Computed values

palladium titanium telluride (Pd2TiTe2) [#122] / derived from perturbation theory for the dielectric response (r2SCAN) / highest principal index of refraction 4.36 / average transverse effective charge of palladium -2.03 e
molybdenum(IV) selenide [#157] / derived from perturbation theory for the dielectric response (r2SCAN) / highest principal index of refraction 5.37 / average transverse effective charge of molybdenum 2.34 e
Pb3Te2Se [#164] / derived from perturbation theory for the dielectric response (r2SCAN) / highest principal index of refraction 4.66 / average transverse effective charge of lead 5.44 e
lithium thallium telluride (LiTlTe2) [#122] / derived from perturbation theory for the dielectric response (r2SCAN) / highest principal index of refraction 3.03 / average transverse effective charge of thallium 3.16 e
Mo2O6·H2O [R3] / derived from perturbation theory for the dielectric response (r2SCAN) / highest principal index of refraction 2.13 / max. principal BEC of Mo 10.00 e
Mo4O11Br2 [#5] / derived from perturbation theory for the dielectric response (r2SCAN) / highest principal index of refraction 2.57 / max. principal BEC of Mo 9.95 e
tungsten(VI) oxytetrabromide [#79] / derived from perturbation theory for the dielectric response (r2SCAN) / highest principal index of refraction 2.54 / max. principal BEC of W 7.50 e
2H-molybdenum(IV) sulfide / derived from perturbation theory for the dielectric response (r2SCAN) / highest principal index of refraction 3.83 / average transverse effective charge of molybdenum -0.75 e
silver vanadium trioxide [#161] / derived from perturbation theory for the dielectric response (r2SCAN) / highest principal index of refraction 2.85 / max. principal BEC of V 7.02 e
potassium thallium telluride (KTlTe2) [#194] / derived from perturbation theory for the dielectric response (r2SCAN) / highest principal index of refraction 2.57 / average transverse effective charge of thallium 1.74 e
bismuth indium telluride (BiInTe3) [#160] / derived from perturbation theory for the dielectric response (r2SCAN) / highest principal index of refraction 4.53 / average transverse effective charge of bismuth 4.77 e
Bi2GeTeSe3 [#160] / derived from perturbation theory for the dielectric response (r2SCAN) / highest principal index of refraction 5.00 / average transverse effective charge of germanium 5.37 e